WCrN2 in P-62m by MACE-MPA-0 (machine-learned potential) → unit cell volume 108.7 Å³, number of atoms in the cell 12
AgCoO2 in R-3m by DFT (PBEsol) → unit cell volume (hexagonal axes) 124.4 Å³, number of atoms in the cell 12
B2NP in P-4m2 by vdW-DF3-opt2 → unit cell volume 69.10 Å³, number of atoms in the cell 8
RaSiO3 in P-1 by r2SCAN meta-GGA → conventional cell volume (30 atoms) 519.0 Å³
Al6Ba4O13 in R32 by r2SCAN meta-GGA → volume of the conventional unit cell (hexagonal axes, Z = 3) 1108 Å³
P2HCl2F3 in P1 by r2SCAN meta-GGA → cell volume V 178.2 Å³, number of atoms in the cell 8
HgCd2S2Se in P3m1 by DFT (PBEsol) → unit-cell volume (6 atoms) 157.0 Å³, volume per atom 26.16 Å³
ZrScCoO5 in Pbam by r2SCAN+U → volume of the conventional unit cell 334.7 Å³, number of atoms in the cell 32, volume per atom 10.46 Å³
BaZnOTe in Cmcm by r2SCAN+rVV10 → unit cell volume 370.2 Å³, number of atoms in the cell 16
AlB2-type TaB2 in P6/mmm by WC → unit cell volume 27.23 Å³, number of atoms in the cell 3
TiVC2 in R3m by SevenNet-0 (machine-learned potential) → unit cell volume (hexagonal axes) 116.5 Å³, number of atoms in the cell 12
W3VSe8 in Imm2 by rev-vdW-DF2 → unit-cell volume 489.3 Å³, number of formula units Z 2
Y2MoO5 in P4/m by HSE06 hybrid DFT → unit cell volume (64 atoms) 836.5 Å³
beta-Al2Ca3N4 by r2SCAN meta-GGA → unit cell volume (Z = 4) 475.9 Å³
body-centered tetragonal ZnO by vdW-DF2 → unit cell volume 108.5 Å³, number of atoms in the cell 8
Pb2STe in C2/m by r2SCAN meta-GGA → unit cell volume 244.1 Å³, number of formula units Z 2
ordered Ba0.75Sr0.25Cl2 in Pm-3m by DFT (PBEsol) → cell volume 365.5 Å³, number of atoms in the cell 12
Cs2Ga2Sn3O10 in C2/m by r2SCAN meta-GGA → cell volume 469.5 Å³, number of atoms in the cell 34
SnSi5 in C222 by r2SCAN meta-GGA → conventional cell volume 533.2 Å³, number of formula units Z 4
Ca2MgPd2 in Immm by HSEsol → volume of the conventional unit cell 222.7 Å³, number of atoms in the cell 10
NiPb2Se2Te in P3m1 by MACE-MPA-0 (machine-learned potential) (remark: doubtful: it relaxed to a cell whose proportions differ from the given one's by over 8%) → unit cell volume 153.0 Å³, number of atoms in the cell 6, volume per atom 25.50 Å³
Pb2SnCGe2 in I-4m2 by DFT (PBEsol) → unit cell volume 311.3 Å³, number of atoms in the cell 12, volume per atom 25.94 Å³
W2TaC2 in Immm by HSE12s+SOC → volume of the conventional unit cell 118.4 Å³, number of atoms in the cell 10
BaSr5Zr6O18 in P-6m2 by MACE-MPA-0 (machine-learned potential) → cell volume V (Z = 1) 464.1 Å³, volume per atom 15.47 Å³
Bi2PbSr7O2 in I4/mmm by r2SCAN+rVV10 → unit cell volume (Z = 2) 708.2 Å³, volume per atom 29.51 Å³
PuIn2AcTe4 in P2/m by r2SCAN+rVV10 → unit cell volume 294.3 Å³, number of formula units Z 1
Sr15Ni16ZrO48 in P1 by r2SCAN+U → cell volume (80 atoms) 962.4 Å³
PtTi3Si4 in Pm by DFT (PBEsol) → unit-cell volume 115.8 Å³, number of atoms in the cell 8
CuCo2Ti in P4/mmm by r2SCAN meta-GGA (remark: doubtful) → unit cell volume 46.61 Å³, number of atoms in the cell 4
Cu3Ge in P63/mmc by DFT (PBEsol) → cell volume 97.79 Å³, number of formula units Z 2
Pt6HfSi4 in P-6m2 by DFT (PBEsol) → volume of the unit cell (Z = 1) 165.7 Å³
NiPtSi in I-4m2 by r2SCAN meta-GGA → cell volume 83.06 Å³, number of formula units Z 2, volume per atom 13.84 Å³